Calculated properties

## tetragonal NbFeLaBaO6 (space group I-4)
vdW-DF2 results
remark: other calculations of this phase find no net moment
net magnetic moment: 4.0 μB per formula unit

## monoclinic MnCoS3 (space group P21/m)
HSE results
remark: another spin order may be lower
net magnetic moment: 4.0 μB per formula unit